Computed values

Task: estimate the PBE result for BaAl2ZrO6 [P4/mmm].
Answer: unit-cell volume (10 atoms) 107.9 Å³

Q: What does PET-OMat-S (machine-learned potential) give for B20 AlPt [P213]?
A: The unit-cell volume (Z = 4) is 118.6 Å³.

Q: What does HSE06 give for EuSc2O4I [P4/mmm]?
A: The unit-cell volume is 132.0 Å³ and the number of formula units Z is 1.

Q: What does r²SCAN+rVV10 give for Cu2CoSe3 [I4/mmm]?
A: The unit-cell volume is 210.6 Å³ and the number of formula units Z is 2.

Task: estimate the r2SCAN result for Ta6Au3N2 [C2/m].
Answer: unit-cell volume 679.4 Å³ and number of formula units Z 4

Q: What does r2SCAN give for Sc2MgIr3 [P-3m1]?
A: The unit-cell volume is 95.52 Å³ and the number of formula units Z is 1.

Task: estimate the r²SCAN+rVV10 result for Cs6ZnS4 [P63mc].
Answer: unit-cell volume 789.6 Å³ and number of formula units Z 2

Task: estimate the PBEsol result for dimanganese phosphide [P-62m].
Answer: unit-cell volume 100.2 Å³ and number of atoms in the cell 9

Task: estimate the r2SCAN result for SrCo2H6 [Pmma].
Answer: unit-cell volume 161.5 Å³, number of atoms in the cell 18 and volume per atom 8.970 Å³

Q: What does N12 give for Ti2AlSi [P4/mmm]?
A: The unit-cell volume (Z = 1) is 58.48 Å³.

Q: What does MS1 give for GaAl3N2P2 [P3m1]?
A: The unit-cell volume is 123.9 Å³ and the number of formula units Z is 1.

Q: What does PBEsol give for AuAlO2 [Pna21]?
A: The unit-cell volume (Z = 4) is 219.1 Å³.

Q: What does MACE-MPA-0 (machine-learned potential) give for Ga2S3 [Imm2]?
A: The unit-cell volume is 229.8 Å³ and the number of formula units Z is 2.

Q: What does r²SCAN+rVV10 give for Rh3Te4 [C2/m]?
A: The unit-cell volume (14 atoms) is 306.0 Å³ and the volume per atom is 21.86 Å³.

Q: What does r2SCAN give for MoSe3 [Pm-3m]?
A: The unit-cell volume is 119.1 Å³, the number of atoms in the cell is 4 and the volume per atom is 29.77 Å³.

Task: estimate the r2SCAN result for SrLiIn2Sn [I4mm].
Answer: unit-cell volume (10 atoms) 266.5 Å³

Q: What does r2SCAN give for Ag2HgSiSe4 [I-42m]?
A: The unit-cell volume is 413.9 Å³, the number of atoms in the cell is 16 and the volume per atom is 25.87 Å³.

Task: estimate the r2SCAN result for Ta4CN3 [Pm-3m].
Answer: unit-cell volume (8 atoms) 85.92 Å³

Task: estimate the PBE+D3(BJ) result for SnPt3S6Se2 [P3m1].
Answer: unit-cell volume (12 atoms) 231.1 Å³ and volume per atom 19.26 Å³

Task: estimate the PET-OMat-S (machine-learned potential) result for TiTaNb2C3 [R3m].
Answer: unit-cell volume (hexagonal axes) 258.4 Å³ and number of atoms in the cell 21

Task: estimate the r2SCAN result for LuRh2PtB [P4/mmm].
Answer: unit-cell volume 73.03 Å³ and number of atoms in the cell 5

Q: What does r2SCAN give for spinel magnesium scandium selenide [Fd-3m]?
A: The unit-cell volume is 1396 Å³, the number of formula units Z is 8 and the volume per atom is 24.93 Å³.

Q: What does r²SCAN+U give for Tl2FeCrF6 [I4/mmm]?
A: The unit-cell volume (Z = 2) is 302.2 Å³.

Q: What does PBEsol give for Mg2LiGaS4 [I-42m]?
A: The unit-cell volume (Z = 2) is 340.0 Å³ and the volume per atom is 21.25 Å³.

Task: estimate the r²SCAN+rVV10 result for Na2ScInS4 [P2/m].
Answer: unit-cell volume 162.5 Å³ and number of formula units Z 1

Q: What does PET-MAD-S 1.6 (machine-learned potential) give for Ta2Zn [Fmmm]?
A: The unit-cell volume (Z = 4) is 199.9 Å³.

Task: estimate the r²SCAN+rVV10 result for RbTlCl [Cmcm].
Answer: unit-cell volume 814.1 Å³ and number of atoms in the cell 24

Q: What does PBE give for ordered NbAs0.25P0.75 [Pmm2]?
A: The unit-cell volume (8 atoms) is 132.2 Å³.

Q: What does r2SCAN give for BaMn3Co8Ge3As2 [P4/mmm]?
A: The unit-cell volume is 238.2 Å³ and the number of formula units Z is 1.

Q: What does r²SCAN+U give for NaYPuBr6 [P-31c]?
A: The unit-cell volume is 614.9 Å³ and the number of atoms in the cell is 18.

Q: What does r²SCAN+rVV10 give for Sr2SiS4 [P21/m]?
A: The unit-cell volume is 338.0 Å³ and the number of atoms in the cell is 14.

Q: What does HSE06 give for MgZrRu4 [F-43m]?
A: The unit-cell volume is 377.5 Å³ and the number of atoms in the cell is 24.